Simulation summary

At the r²SCAN+rVV10 level, SrGeSe2 [C2/c] shows an energy of formation of -1.25 eV per atom.
According to r²SCAN+SOC, Lu3Si7 [Cmmm] has an energy of formation of -0.39 eV per atom.
At the r2SCAN level, Nb3Sc11O24 [P1] shows an energy of formation of -3.61 eV per atom.
According to r²SCAN+rVV10, PtS2 [P63mc] (remark: doubtful: it includes the strain energy of another functional's geometry) has an energy of formation of -0.51 eV per atom. When PtS2 (trigonal, P-3m1) is measured, the formation enthalpy is -109 kJ/mol, or -0.377 eV/atom.
At the r2SCAN level, Bi6O8S [R-3] shows an energy of formation of -1.18 eV per atom.
At the r²SCAN+U level, Zn3MnO4 [P-43m] shows an energy of formation of -1.75 eV per atom.
According to HSE06, PtV3N [C2/m] (remark: doubtful: it includes the strain energy of another functional's geometry) has an energy of formation of -0.83 eV per atom.
According to BEEF-vdW, NiPdGe [P4/nmm] has an energy of formation of -0.43 eV per atom.
At the BLYP level, AuAgSr2PSb [Cm] (remark: doubtful: it includes the strain energy of another functional's geometry) shows an energy of formation of -0.83 eV per atom.
At the r2SCAN level, CdCaSrP2 [Cmc2_1] shows an energy of formation of -1.11 eV per atom.
According to SCAN, InCaI3 [R3m] (remark: doubtful: it includes the strain energy of another functional's geometry) has an energy of formation of -1.38 eV per atom.
According to r2SCAN, Fe2Ta3Si [C2/m] has an energy of formation of -0.31 eV per atom.